r2SCAN+rVV10 run on YZn3GaBi4 in P3m1 finished: conventional cell volume (9 atoms) = 257.0 Å³, volume per atom = 28.56 Å³
PBEsol run on Pb4MgSSe4 in I4/m, no. 87 finished: conventional cell volume (Z = 2) = 528.6 Å³, volume per atom = 26.43 Å³
mBEEF run on CdMgSi2S6 in R3, no. 146 finished: conventional cell volume (hexagonal axes) = 551.4 Å³, number of formula units Z = 3, volume per atom = 18.38 Å³
HSE06+D3 run on C4H4O2 in P-1, no. 2 finished: conventional cell volume (Z = 2) = 203.7 Å³
r2SCAN run on ordered Si0.5Ge0.5O2 in P1, no. 1 finished: conventional cell volume (12 atoms) = 215.6 Å³, volume per atom = 17.97 Å³
r2SCAN run on AlZn2AsS2 in P3m1, no. 156 finished: conventional cell volume (Z = 1) = 124.4 Å³
HSE06 run on Ti4Sr3BaO12 in I4mm, no. 107 finished: conventional cell volume = 484.0 Å³, number of atoms in the cell = 40, volume per atom = 12.10 Å³
PBE run on BaGaSb in Cmcm finished: conventional cell volume = 433.3 Å³, number of atoms in the cell = 12